Calculated properties

Th7Pb (space group Fm-3m) was studied in DFT (r2SCAN), where its real part of the relative permittivity at 633 nm equals -20 and its imaginary part of the relative permittivity at 633 nm equals 29.
Within DFT (r2SCAN), Sr₂Sn (space group Fm3̄m) is found to have an electron effective mass m* of 0.53 m_e.
Within DFT (r2SCAN), NdPt₂ (space group Fd3̄m) is found to have a real part of the relative permittivity at 633 nm of 2.4 and an imaginary part of the relative permittivity at 633 nm of 33.
CuNi(CN)4 (space group Cmcm) was studied in r2SCAN+rVV10, where its magnitude of the Ni quadrupole coupling constant equals 26.1 MHz and its Ni NQR frequency ν_NQR (highest line) equals 13.2 MHz.
Within DFT (r2SCAN), Ba2GaIrO6 (space group Fm-3m) is found to have a magnetic moment at the Ir site of 0.79 μ_B and a magnetic moment at the O site of 0.14 μ_B.
Within TASK, Ba2SnPbO6 (space group C2/m) is found to have an electron effective mass m* of 0.35 m_e.
a Mg₃Sc₄Hf(110) slab (space group P4/mmm) (6.8 Å thick layer) was studied in r2SCAN+SOC, where its average DOS within approximately ±0.2 eV of the Fermi level equals 1.304 states/eV per atom.
Sr₃GaP₃ (space group Pnma) was studied in r2SCAN+rVV10, where its ΔH_f equals -1.17 eV atom⁻¹.